## CoPtZn2 [Fm-3m], (1 1 0) slab, film thickness 4.2 Å
PBEsol+DMFT results
Sommerfeld parameter γ: 162.08 mJ/(mol K²)

## Ni3SnSe4 [Amm2]
PBEsol+DMFT results
Sommerfeld parameter γ: 34.216 mJ/(mol K²)

## Y4Pt9Al24 [P-1]
r2SCAN results
energy above the convex hull: 0.0 meV atom⁻¹
cohesive energy: 5.15 eV per atom
DOS(EF): 0.19 per eV per atom
unrenormalized Sommerfeld coefficient γ0: 16.7 mJ/(mol K²)
D_calc: 7.31 g/cm³
heat of formation with spin-orbit effects included: -0.990 eV per atom

## La3ZnAlS7 [P63]
r2SCAN results
50 K vibrational entropy: 40 J/(mol K)
100 K vibrational entropy: 124 J/(mol K)
200 K vibrational entropy: 268 J/(mol K)
298 K vibrational entropy: 372 J/(mol K)
600 K vibrational entropy: 570 J/(mol K)
1000 K vibrational entropy: 721 J/(mol K)

## Zr6CoRh [I4/mmm]
r2SCAN results
energy above the convex hull: 29 meV atom⁻¹
cohesive energy: 5.81 eV per atom
DOS(EF): 0.68 per eV per atom
unrenormalized Sommerfeld coefficient γ0: 12.88 mJ/(mol K²)
D_calc: 7.34 g/cm³

## TiSi4C5 [Imm2]
r2SCAN results
softest optical mode frequency at q = 0 (negative if unstable): 184.5 cm-1
average linear thermal expansion coefficient at 300 K: 2.328 ppm/K
macroscopic Grüneisen parameter at 300 K: 0.669
constant-pressure heat capacity (Cp) at 300 K: 144.7 J/(mol K)
entropy at 298.15 K: 100.4 J/(mol K)

## W4Ru3Co [I4/mmm]
PBEsol+DMFT results
Sommerfeld parameter γ: 20.432 mJ/(mol K²)

## Ti2MnFeIr2Al2 [P-4m2]
PBEsol+DMFT results
Sommerfeld parameter γ: 30.360 mJ/(mol K²)